First-principles data

- orthorhombic Fe3Sr2NaO6 (space group Fmmm): PBE+U magnetic moment 0.00 μB per formula unit
- Na2AuAs (space group Cmcm): r²SCAN magnetic moment 0.00 μB per formula unit
- tetragonal Al5Ni2Hf (space group I4/mmm): r²SCAN magnetic moment 0.00 μB per formula unit
- rhombohedral GaFe3N (space group R-3m): r²SCAN magnetic moment 0.00 μB per formula unit